First-principles data

According to HSE06 with spin–orbit coupling, holes in SrNb4O11 (space group P6322) has a largest ratio of power factor to scattering time at room temperature of 13 ×10¹⁰ W/(m K² s), a largest ratio of power factor to scattering time at 600 K of 24 ×10¹⁰ W/(m K² s) and a largest ratio of power factor to scattering time at 900 K of 26 ×10¹⁰ W/(m K² s).
At the PET-MAD-S 1.6 (machine-learned potential) level, SbAs₃Te₆ (space group P2₁/m) (remark: without LO-TO splitting) shows a top zone-centre optical mode of 206 cm^-1.